Within rev-vdW-DF2, Sb2PTeI in R3m is found to have a net moment per formula unit of 0.00 μB.
calcium metaborate-I was studied in PBE0, where its net moment per formula unit equals 0.00 μB.
AgTiCo6C2 in P4/mmm was studied in GGA-PBE (remark: another spin order may be lower), where its net moment per formula unit equals 1.53 μB.
Within r²SCAN, the La-Co-Al compound LaCoAl4 in Pmma is found to have a net moment per formula unit of 0.00 μB.
As2 Ca1 O6 in P-31m was studied in r²SCAN, where its net moment per formula unit equals 0.00 μB.
AuSc16Mo7O48 in Fmmm was studied in r²SCAN (remark: the magnetic order is undecided), where its net moment per formula unit equals 0.26 μB.
Within r²SCAN, strontium calcium oxide (Sr2CaO3) in Fddd is found to have a net moment per formula unit of 0.00 μB.
LiMn2InTe4 in I-42m was studied in HSE06, where its net moment per formula unit equals 0.00 μB.
Within HSE06, germania in Pbcn is found to have a net moment per formula unit of 0.00 μB.
strontium magnesium phosphide (SrMg2P2) in P-3m1 was studied in r2SCANh, where its net moment per formula unit equals 0.00 μB.
Within r²SCAN, Ca3 Li1 Mg3 S7 Se1 Y1 in Pm is found to have a net moment per formula unit of 0.00 μB.
HfNbSb in I4/mmm was studied in r²SCAN, where its net moment per formula unit equals 0.00 μB.
Within GGA-PBE, the Ru-Co-Sn compound RuCoSn2 in P2_1 (remark: another spin order may be lower) is found to have a net moment per formula unit of 1.03 μB.
NaBiTeS in F-43m was studied in r2SCAN+rVV10, where its net moment per formula unit equals 0.00 μB.
CdTa27WSi8N40 in P3m1 was studied in r²SCAN, where its net moment per formula unit equals 0.00 μB.
Within AM05, strontium tin iron oxide (Sr2SnFeO6) in Fm-3m is found to have a net moment per formula unit of 3.95 μB.
iron aluminum oxide (FeAlO3) in R3c was studied in r²SCAN, where its net moment per formula unit equals 0.00 μB.
Sr2LaZnTe2 in P-3m1 was studied in r²SCAN, where its net moment per formula unit equals 0.00 μB.
Within HSE06, rubidium indium sulfide (Rb3InS3) in C2/m is found to have a net moment per formula unit of 0.00 μB.
Within r2SCAN+rVV10, GdAl2 in Fd-3m is found to have a net moment per formula unit of 7.58 μB.
vanadium cobalt arsenide (VCoAs) in F-43m was studied in OFR2, where its net moment per formula unit equals 1.00 μB.
Within LDA, Fe2CoPd3 in P2/m (remark: another spin order may be lower) is found to have a net moment per formula unit of 8.61 μB.
Within r²SCAN, scandium copper antimonide (Sc4CuSb4) in P-43m is found to have a net moment per formula unit of 0.00 μB.
Within GGA-PBEsol, cobalt aluminide in R-3m (remark: another spin order may be lower) is found to have a net moment per formula unit of 0.67 μB.